Calculated properties

r2SCAN gives the 119Sn Mössbauer spectrum of MgGaSn4 (P21/c) a mean isomer shift against CaSnO3 or SnO2 of 2.65 mm/s. r2SCAN predicts that 119Sn Mössbauer spectroscopy of tetragonal Ca2RhPt3Sn4 (P-4m2, no. 115) has a mean isomer shift against CaSnO3 or SnO2 of 1.62 mm/s. r2SCAN gives the 119Sn Mössbauer spectrum of Ca3Sn2Si4O14 (C2/c) a mean isomer shift against CaSnO3 or SnO2 of 1.72 mm/s. r2SCAN predicts that the 119Sn Mössbauer spectrum of Ga7Sn6 (R-3m) has a mean isomer shift against CaSnO3 or SnO2 of 2.84 mm/s. r2SCAN predicts that 119Sn Mössbauer spectroscopy of tetragonal SrRhPtSn2 (P4/nmm, no. 129) has a mean isomer shift against CaSnO3 or SnO2 of 1.70 mm/s. r2SCAN predicts that 119Sn Mössbauer spectroscopy of orthorhombic Nb3V3Sn2 (Pmm2, no. 25) has a mean isomer shift against CaSnO3 or SnO2 of 1.41 mm/s.